Formula & Space group & Method & Magnetic moment [μB per atom] \\
\hline
CsAu3S2 & P-3m1 & HSE & 0.0 \\
Ga(NH$_3$)F$_3$ & Aem2, No. 39 & HSE06+D3 & 0.0 \\
CdCl2-type CdBr$_2$ & R$\bar{3}$m, No. 166 & r2SCAN+rVV10 & 0.0 \\
tetragonal Sr$_2$MgTeO$_6$ & - & r²SCAN & 0.0 \\